Computed values

crystal, space group, method, remark, result
CdZnO2, P3m1, DFT-PBEsol, -, conventional cell volume 55.48 Å³; number of formula units Z 1; volume per atom 13.87 Å³
Ti4Pt4SnSi3, I-42m, DFT-PBEsol, -, unit cell volume 415.1 Å³; number of formula units Z 2
ZrSe5, Cmcm, vdW-DF3-opt1, -, unit-cell volume (Z = 4) 619.4 Å³
Ag3C3N3Te2S, Cm, DFT-PBEsol, doubtful: it relaxed to a cell whose proportions differ from the given one's by over 8%, unit-cell volume (24 atoms) 619.7 Å³
ordered ReS1.2Se0.8, Cm, rVV10, -, cell volume 588.5 Å³; number of atoms in the cell 30
CdZn3S3Se, Cm, DFT (r2SCAN), -, unit cell volume 346.0 Å³; number of atoms in the cell 16
AlHf4N4, I4/m, DFT (r2SCAN), -, volume of the unit cell 220.7 Å³; number of atoms in the cell 18; volume per atom 12.26 Å³
LaNiSi, I41md, r2SCAN+rVV10, -, unit cell volume (12 atoms) 242.6 Å³
Sc2GaN3, P-3m1, DFT-PBEsol, -, unit cell volume 126.7 Å³; number of formula units Z 2; volume per atom 10.55 Å³
Hf5VSi4, P4/m, DFT (r2SCAN), -, volume of the conventional unit cell (Z = 1) 172.7 Å³
RuNi2Al, Fm-3m, DFT (LDA), -, unit cell volume 187.4 Å³; number of atoms in the cell 16
InSnF3, P4/nmm, optB86b-vdW, -, unit cell volume (10 atoms) 194.0 Å³
TiFeP, Pnma, DFT-PBEsol, -, unit cell volume (Z = 4) 142.7 Å³
BaIn2, P6/mmm, optB88-vdW, -, unit-cell volume 107.5 Å³; number of atoms in the cell 3
Cu2CdSnO4, Imm2, DFT (r2SCAN), not the ground state, cell volume V 252.9 Å³; number of atoms in the cell 16
ScNi2TaO6, R3, HSE12s, -, "unit cell volume (hexagonal axes, Z = 3) 322.3 Å³"
YBiO4, C2/c, DFT-PBEsol, -, cell volume (24 atoms) 313.2 Å³
KVOF4, P2_1/c, DFT (r2SCAN), -, unit cell volume 402.6 Å³; number of atoms in the cell 28
TaNbAsN, Cm, PET-MAD-S 1.6 (machine-learned potential), -, cell volume V (Z = 4) 223.6 Å³
SbGa3Se4TeS, Cm, DFT (r2SCAN), -, unit-cell volume 566.3 Å³; number of formula units Z 2
MgCdSe2, P3m1, DFT-PBEsol, -, volume of the unit cell 108.8 Å³; number of formula units Z 1
SrCd2Sb2, P-3m1, DFT-PBEsol, -, volume of the conventional unit cell 148.0 Å³; number of atoms in the cell 5
NbW2Mo, P2/m, DFT-PBE, -, unit cell volume 66.00 Å³; number of atoms in the cell 4
TiSiGe, Fdd2, DFT-PBEsol, -, cell volume (Z = 8) 352.2 Å³
CdAsP, C2, PET-OMat-S (machine-learned potential), -, unit cell volume 298.0 Å³; number of atoms in the cell 12
Ca3MgMo4O16, C2, MACE-MPA-0 (machine-learned potential), -, unit cell volume 618.5 Å³; number of atoms in the cell 48
C17H14N4OS, P-1, r2SCAN+rVV10, -, cell volume (Z = 2) 706.7 Å³
Au4PbGeP4, Amm2, PET-OMat-S (machine-learned potential), -, unit cell volume 419.0 Å³; number of atoms in the cell 20
Ca2FeIr4Ge3, P-4m2, PET-OMat-S (machine-learned potential), -, cell volume V 180.7 Å³; number of formula units Z 1
FeCrVO7, Pm, DFT-PBE, -, volume of the conventional unit cell 600.4 Å³; number of atoms in the cell 20
Mg2CdHgZn4Te8, Amm2, DFT-PBEsol, -, unit cell volume 980.7 Å³; number of formula units Z 2
Cd2ZnS2Te, Cm, DFT-PBEsol, -, unit cell volume (Z = 2) 305.2 Å³